Calculated properties

Pd(111) on CaF₂(111) / r²SCAN+rVV10 with HSE06 band edges / n-type barrier height: 4.48 eV
Zr₂S₃ in P2₁/m, no. 11 / r2SCAN meta-GGA / ε″ (interband, 3 eV): 6.3 / ε″ (interband, 5 eV): 5.3
NbAlCN in P3m1, no. 156 / HSEsol / density of states within about 0.4 eV of the Fermi energy: 0.121 states/eV per atom
La2NiOsO6 in R-3, (11-20) surface / r2SCAN meta-GGA / surface formation energy: 1.22 J/m²